DFT results

Compound  Space group  System  Theory  Remark  Result
LaPtZnAl2  P4/nmm  -  DFT (r2SCAN)  -  5d-projected local density of states at the Fermi level per eV per lanthanum atom 0.89; 4f-projected local density of states at the Fermi level per eV per lanthanum atom 0.095; 5d-projected local density of states at the Fermi level per eV per platinum atom 0.26; 3d-projected local density of states at the Fermi level per eV per zinc atom 0.010; 3p-projected local density of states at the Fermi level per eV per aluminum atom 0.51
RuB2  Pmmn  dilute Al solute  DFT (r2SCAN)  it replaces Ru  solution energy at the solubility limit 1.31 eV; solute relaxation volume -0.7 Å³ per solute atom
Mg2HgS3  Fdd2  absolute temperature 300 K  DFT (r2SCAN)  -  phonon thermal conductivity 1.8 W m-1 K-1; κL (isotopically pure) 1.8 W m-1 K-1; lattice thermal conductivity κL for 100 nm grains 1.2 W m-1 K-1; phonon thermal diffusivity Dph 1.1 mm²/s; constant-volume volumetric heat capacity ρc_v 1.57 MJ/(m³ K); anharmonic phonon linewidth as a percentage of phonon frequency (weighted by heat capacity) 2.4
baddeleyite-type hafnia  -  (Ca_Hf + Sc_Hf) complex  DFT (r2SCAN)  the host may rearrange around Ca_Hf–Sc_Hf(0); the host may rearrange around Ca_Hf–Sc_Hf(-1)  (0/−) defect level above the top of the valence band 0.25 eV
Gd5O4(SeO3)2Cl3  C2/m  -  DFT (r2SCAN)  -  heat of formation -2.8 eV per atom
monoclinic AlNbO4  C2/m  Tb on Nb's site  hybrid DFT (HSE06)  4f levels left out  (0/−) defect level above the top of the valence band 2.50 eV; (0/−) defect level below the bottom of the conduction band 2.17 eV; (−/2−) defect level above the top of the valence band 2.61 eV; (−/2−) defect level below the bottom of the conduction band 2.06 eV
In2AsP  I-42d  Mg on In's site, in the growth that favours it most  r2SCAN+rVV10 with HSE06 band edges  -  defect formation energy ΔHD,q (q = 0, EF = EV) 1.02 eV; defect formation energy ΔHD,q (q = -1, EF = EV) 1.05 eV
Bi3CrO7  C2221  -  r2SCAN+U  -  average partial charge on bismuth by Bader partitioning 2.08 e; average partial charge on chromium by Bader partitioning 2.01 e; average partial charge on oxygen by Bader partitioning -1.18 e
BiAsTe3  P21/m  holes  HSE06+SOC  -  Seebeck coefficient at 300 K and a carrier concentration of 1e+18 cm⁻³ 563 μV K⁻¹; Seebeck coefficient at 300 K and a carrier concentration of 1e+19 cm⁻³ 367 μV K⁻¹; Seebeck coefficient at 300 K and a carrier concentration of 1e+20 cm⁻³ 188 μV K⁻¹; Seebeck coefficient at 300 K and a carrier concentration of 1e+21 cm⁻³ 61 μV K⁻¹
SbTeSe3  P21/m  -  r2SCAN+rVV10  -  5s-projected local density of states at the Fermi level per eV per antimony atom 0.14; 5p-projected local density of states at the Fermi level per eV per antimony atom 0.11; 5s-projected local density of states at the Fermi level per eV per tellurium atom 0.008; 5p-projected local density of states at the Fermi level per eV per tellurium atom 0.66; 4p-projected local density of states at the Fermi level per eV per selenium atom 0.32
Sc5Zn2Bi  I4/mcm  -  DFT (r2SCAN)  -  3d-projected local density of states at the Fermi level per eV per scandium atom 0.96; 3d-projected local density of states at the Fermi level per eV per zinc atom 0.027; 6s-projected local density of states at the Fermi level per eV per bismuth atom 0.005; 6p-projected local density of states at the Fermi level per eV per bismuth atom 0.035
RbMnGeBr5  C2/c  -  r2SCAN+U+rVV10  -  E_above_hull 74 meV per atom; ρ 3.79 g/cm3